Simulation summary

| formula | space group | system | theory | remark | result |
|---|---|---|---|---|---|
| Pm-3m RuAl(110) on P-3m1 SrMg2Sb2(0001) | - | - | r²SCAN+rVV10 | this method failed a lab check: work of separation | work of separation 1.94 J/m² |
| MgHg2Se3 | Cmc21 | - | r2SCAN | without LO-TO splitting | highest zone-center phonon 279 cm-1 |
| (10-10)-oriented WFe2Ba3O9 surface | P63mc, hexagonal | terminated by BaO (out of Ba2FeWO2) over 2 O, BaFeWO (out of Ba2FeWO2) and 4 O | r²SCAN+U | - | surface energy 0.97 J/m2 |
| Al3Zn2NiY3 | P-62m, hexagonal | - | MACE-MPA-0 (machine-learned potential) | - | formation energy -0.54 eV/atom |